At the HSE06+SOC level, holes in Zr2TiO6 (P42/mnm) shows a S (900 K, doping 1e+18 cm⁻³) of 717 uV/K, a S (900 K, doping 1e+19 cm⁻³) of 519 uV/K, a S (900 K, doping 1e+20 cm⁻³) of 322 uV/K and a S (900 K, doping 1e+21 cm⁻³) of 143 uV/K.
According to r2SCAN, the (001) K₂CdPb surface (Cmcm, No. 63) (outermost layer a half layer of Cd, subsurface K₂Pb) has a vacuum work function of 3.0 eV.
According to HSE06, SnTa₃S₆ (P6₃/mcm, No. 193) has a computed band gap with SOC of 0.00 eV.
According to r2SCAN, the (101) GdPd₂Si surface (Pnma, No. 62) (outermost layer Gd, subsurface Gd and Pd₂Si) has a Gd magnetic moment (topmost sites, within atomic spheres) of 7.05 μB.
At the r2SCAN level, Mo₁₂PtGe₃ (Pmmm, No. 47) shows an average Bader volume of Mo of 14.8 Å3, an average Bader volume of Pt of 18.7 Å3 and an average Bader volume of Ge of 15.4 Å3.
At the PBEsol level, YScIn₂N₄ (I4̄m2, No. 119) (on the lattice of YScGa2N4) shows an orientationally averaged effective hole mass (harmonic average) of 0.767 m₀ and a median of the energy distribution of optical transitions of 5.619 eV.
According to r2SCAN, Rh₃Pt₂B₂ (C2/m, No. 12) has a cell volume per atom of 12 Å³ per atom.
According to r2SCAN, YCo2In (Fm-3m) has a net magnetic moment μ of 0.0 μB per atom.